Simulation summary

CaMg5P4 [P-3m1] was studied in DFT-r2SCAN, where its mean Bader charge (Ca) equals 1.47 e, its mean Bader charge (Mg) equals 1.63 e and its mean Bader charge (P) equals -2.40 e.
Y2Cu2Ga3 [Cmcm] was studied in DFT-r2SCAN, where its mean Bader charge (Y) equals 1.66 e, its mean Bader charge (Cu) equals -0.48 e and its mean Bader charge (Ga) equals -0.78 e.
Within DFT-r2SCAN, Sc3PdO [I4/mcm] is found to have a mean Bader charge (Sc) of 1.47 e, a mean Bader charge (Pd) of -2.85 e and a mean Bader charge (O) of -1.55 e.
Within DFT-r2SCAN, Ba2MgRuO6 [Fm-3m] is found to have a mean Bader charge (Ba) of 1.59 e, a mean Bader charge (Mg) of 1.77 e, a mean Bader charge (Ru) of 2.22 e and a mean Bader charge (O) of -1.20 e.
CaNiRuP2 [I-4m2] was studied in DFT-r2SCAN, where its mean Bader charge (Ca) equals 1.38 e, its mean Bader charge (Ni) equals 0.08 e, its mean Bader charge (Ru) equals -0.23 e and its mean Bader charge (P) equals -0.62 e.
CeNi2P2 [I4/mmm] was studied in DFT-r2SCAN, where its mean Bader charge (Ce) equals 1.54 e, its mean Bader charge (Ni) equals 0.02 e and its mean Bader charge (P) equals -0.78 e.
BaTeSe3 [P21/c] was studied in r2SCAN+rVV10, where its mean Bader charge (Ba) equals 1.46 e, its mean Bader charge (Te) equals 0.63 e and its mean Bader charge (Se) equals -0.70 e.
PuPdGa [P63/mmc] was studied in DFT-r2SCAN, where its mean Bader charge (Pu) equals 1.26 e, its mean Bader charge (Pd) equals -1.07 e and its mean Bader charge (Ga) equals -0.19 e.
Within r2SCAN+U, LiCoInF6 [P42nm] is found to have a mean Bader charge (Li) of 0.93 e, a mean Bader charge (Co) of 1.56 e, a mean Bader charge (In) of 2.20 e and a mean Bader charge (F) of -0.78 e.
Ti2CoRhAs2 [Pm] was studied in DFT-r2SCAN, where its mean Bader charge (Ti) equals 1.46 e, its mean Bader charge (Co) equals -0.61 e, its mean Bader charge (Rh) equals -0.96 e and its mean Bader charge (As) equals -0.68 e.
Within r2SCAN+rVV10, Na2Ce2US6 [C2/m] is found to have a mean Bader charge (Na) of 0.87 e, a mean Bader charge (Ce) of 1.87 e, a mean Bader charge (U) of 2.13 e and a mean Bader charge (S) of -1.27 e.
Within r2SCAN+U, BiCoO(PO4) [P21/c] is found to have a mean Bader charge (Bi) of 2.01 e, a mean Bader charge (Co) of 1.48 e, a mean Bader charge (P) of 3.86 e and a mean Bader charge (O) of -1.47 e.
Ni12RhGe3 [P4/mmm] was studied in DFT-r2SCAN, where its mean Bader charge (Ni) equals -0.02 e, its mean Bader charge (Rh) equals -0.29 e and its mean Bader charge (Ge) equals 0.19 e.
La8P3Se4S [R-3m] was studied in r2SCAN+rVV10, where its mean Bader charge (La) equals 1.61 e, its mean Bader charge (P) equals -1.88 e, its mean Bader charge (Se) equals -1.44 e and its mean Bader charge (S) equals -1.54 e.
Within DFT-r2SCAN, Ti4Mn2Si5 [Ibam] is found to have a mean Bader charge (Ti) of 1.23 e, a mean Bader charge (Mn) of 0.19 e and a mean Bader charge (Si) of -1.06 e.
KPuTeCl2 [Cmcm] was studied in r2SCAN+rVV10, where its mean Bader charge (K) equals 0.86 e, its mean Bader charge (Pu) equals 1.77 e, its mean Bader charge (Te) equals -1.11 e and its mean Bader charge (Cl) equals -0.76 e.